1. LaBS<sub>3</sub> [Pna2<sub>1</sub>, orthorhombic], holes: r2SCAN+SOC Seebeck coefficient (1e+18 cm⁻³ doping, 600 K) 792 μV K⁻¹, Seebeck coefficient (1e+19 cm⁻³ doping, 600 K) 594 μV K⁻¹, Seebeck coefficient (1e+20 cm⁻³ doping, 600 K) 396 μV K⁻¹, Seebeck coefficient (1e+21 cm⁻³ doping, 600 K) 198 μV K⁻¹
2. ordered Ga<sub>0.75</sub>Al<sub>0.25</sub>N [Pm, monoclinic], holes: r2SCAN+SOC Seebeck coefficient (1e+18 cm⁻³ doping, 600 K) 718 μV K⁻¹, Seebeck coefficient (1e+19 cm⁻³ doping, 600 K) 520 μV K⁻¹, Seebeck coefficient (1e+20 cm⁻³ doping, 600 K) 326 μV K⁻¹, Seebeck coefficient (1e+21 cm⁻³ doping, 600 K) 152 μV K⁻¹
3. SrPtGe [P213], electrons: HSE06+SOC Seebeck coefficient (1e+18 cm⁻³ doping, 600 K) 13 μV K⁻¹, Seebeck coefficient (1e+19 cm⁻³ doping, 600 K) 13 μV K⁻¹, Seebeck coefficient (1e+20 cm⁻³ doping, 600 K) 13 μV K⁻¹, Seebeck coefficient (1e+21 cm⁻³ doping, 600 K) 12 μV K⁻¹
4. ZnGa<sub>4</sub>As<sub>4</sub>S [R3m, rhombohedral], holes: r2SCAN+SOC (remark: The undoped crystal's own electrons and holes change the coefficient by 10 μV/K or more up to 10¹⁸ per cm³ at 900 K, and the second set's often at heavier doping and lower temperature too. Those values hang on the gap, and on giving electrons and holes the same relaxation time. r2SCAN usually makes a gap too narrow. HSE06 gives these bands a gap of 1.32 eV) Seebeck coefficient (1e+18 cm⁻³ doping, 600 K) 483 μV K⁻¹, Seebeck coefficient (1e+19 cm⁻³ doping, 600 K) 291 μV K⁻¹, Seebeck coefficient (1e+20 cm⁻³ doping, 600 K) 141 μV K⁻¹, Seebeck coefficient (1e+21 cm⁻³ doping, 600 K) 55 μV K⁻¹
5. BaCu<sub>2</sub>SiTe<sub>4</sub> [I222, orthorhombic], holes: HSE06+SOC Seebeck coefficient (1e+18 cm⁻³ doping, 600 K) 476 μV K⁻¹, Seebeck coefficient (1e+19 cm⁻³ doping, 600 K) 287 μV K⁻¹, Seebeck coefficient (1e+20 cm⁻³ doping, 600 K) 116 μV K⁻¹
6. Y<sub>2</sub>VO<sub>4</sub>(AsO<sub>4</sub>) [I-4m2, tetragonal], holes: HSE06+SOC Seebeck coefficient (1e+18 cm⁻³ doping, 600 K) 816 μV K⁻¹, Seebeck coefficient (1e+19 cm⁻³ doping, 600 K) 618 μV K⁻¹, Seebeck coefficient (1e+20 cm⁻³ doping, 600 K) 421 μV K⁻¹, Seebeck coefficient (1e+21 cm⁻³ doping, 600 K) 235 μV K⁻¹
7. LaScS3 [Pnma], holes: r2SCAN+SOC Seebeck coefficient (1e+18 cm⁻³ doping, 600 K) 556 μV K⁻¹, Seebeck coefficient (1e+19 cm⁻³ doping, 600 K) 361 μV K⁻¹, Seebeck coefficient (1e+20 cm⁻³ doping, 600 K) 189 μV K⁻¹, Seebeck coefficient (1e+21 cm⁻³ doping, 600 K) 91 μV K⁻¹
8. Ba<sub>3</sub>Bi<sub>2</sub>O<sub>6</sub> [I4/mmm, tetragonal], holes: r2SCAN+SOC (remark: The undoped crystal's own electrons and holes change the coefficient by 10 μV/K or more up to 10¹⁸ per cm³ at 600 K and up to 10¹⁹ at 900 K, and the second set's often at heavier doping and lower temperature too. Those values hang on the gap, and on giving electrons and holes the same relaxation time. r2SCAN usually makes a gap too narrow. HSE06 gives these bands a gap of 1.00 eV) Seebeck coefficient (1e+18 cm⁻³ doping, 600 K) 478 μV K⁻¹, Seebeck coefficient (1e+19 cm⁻³ doping, 600 K) 303 μV K⁻¹, Seebeck coefficient (1e+20 cm⁻³ doping, 600 K) 111 μV K⁻¹
9. ZnTaO3 [P-1], holes: HSE06+SOC Seebeck coefficient (1e+18 cm⁻³ doping, 600 K) 688 μV K⁻¹, Seebeck coefficient (1e+19 cm⁻³ doping, 600 K) 490 μV K⁻¹, Seebeck coefficient (1e+20 cm⁻³ doping, 600 K) 294 μV K⁻¹, Seebeck coefficient (1e+21 cm⁻³ doping, 600 K) 124 μV K⁻¹
10. strontium arsenide (Sr<sub>3</sub>As<sub>2</sub>) [Pnma, orthorhombic], holes: HSE06+SOC Seebeck coefficient (1e+18 cm⁻³ doping, 600 K) 616 μV K⁻¹, Seebeck coefficient (1e+19 cm⁻³ doping, 600 K) 420 μV K⁻¹, Seebeck coefficient (1e+20 cm⁻³ doping, 600 K) 235 μV K⁻¹, Seebeck coefficient (1e+21 cm⁻³ doping, 600 K) 94 μV K⁻¹
11. Cu<sub>2</sub>ZrTeSeS [C2/m, monoclinic], holes: HSE06+SOC Seebeck coefficient (1e+18 cm⁻³ doping, 600 K) 493 μV K⁻¹, Seebeck coefficient (1e+19 cm⁻³ doping, 600 K) 298 μV K⁻¹, Seebeck coefficient (1e+20 cm⁻³ doping, 600 K) 113 μV K⁻¹
12. Ag<sub>2</sub>GeS<sub>3</sub> [Cc, monoclinic], conduction-band electrons: r2SCAN+SOC (remark: The undoped crystal's own electrons and holes change the coefficient by 10 μV/K or more up to 10¹⁸ per cm³ at 900 K, and the second set's often at heavier doping and lower temperature too. Those values hang on the gap, and on giving electrons and holes the same relaxation time. r2SCAN usually makes a gap too narrow. HSE06 gives these bands a gap of 1.54 eV) Seebeck coefficient (1e+18 cm⁻³ doping, 600 K) -364 μV K⁻¹, Seebeck coefficient (1e+19 cm⁻³ doping, 600 K) -181 μV K⁻¹, Seebeck coefficient (1e+20 cm⁻³ doping, 600 K) -62 μV K⁻¹